Formula  Space group  Theory  Result
Cu₁₁O₁₂  #12  r2SCANh  conventional cell volume 487.1 Å³; number of formula units Z 2; volume per atom 10.59 Å³
wurtzite-stannite Li₂CdGeS₄  -  PBE  conventional cell volume 349.3 Å³; number of formula units Z 2
L12 Ni3Mn  Pm-3m  PBEsol  conventional cell volume 43.05 Å³; number of atoms in the cell 4
NbWTiVO₈  #8  LDA  conventional cell volume 286.3 Å³; number of formula units Z 2; volume per atom 11.93 Å³